DFT results

crystal, space group, method, permittivity at 633 nm (ε1), permittivity at 633 nm (ε2)
LaAuZn₂Ge, "I4mm, #107", DFT-r2SCAN, 0.56, 24
BaAg₂Au₉, "R3̄m, #166", DFT-r2SCAN, -8.2, 14
BaMg₉Ag₃, "C2/m, #12", DFT-r2SCAN, -17, 15
Sr₂NiRhZn₆, "Fm3̄m, #225", DFT-r2SCAN, 3.5, 10
Sc₄GaAlN₂, "P6̄m2, #187", DFT-r2SCAN, 3.9, 12
NdRu₂B₂, "Fddd, #70", DFT-r2SCAN, 6.6, 24
NiRhO4, I41md, r2SCAN+U, -0.87, 9.3
Cu7Se2S2, Cmmm, DFT-r2SCAN, 9.6, 2.9